Calculated properties

[DFT-r2SCAN] rock-salt ScP (Fm-3m): magnetic moment = 0.0 μB/atom
[G0W0 with the Bethe-Salpeter equation (from r²SCAN)] alpha-ZrNBr: calculated optical band gap (G0W0-BSE) = 2.82 eV, lowest zero-momentum exciton energy EX (G0W0/BSE) = 2.82 eV, calculated Eb of the optical-gap exciton = 0.32 eV
[r²SCAN+rVV10] Bi1 Br1 La4 O4 (Cmmm): crystallographic density Dx = 6.81 g/cc, energy relative to the most stable decomposition products = -50 meV atom⁻¹, cohesive energy Ec = 6.43 eV per atom
[DFT (LDA)] GaAl2AsN4 (I-42m): electronic density of states near the Fermi level (within about 0.2 eV) = 0.111 states/eV per atom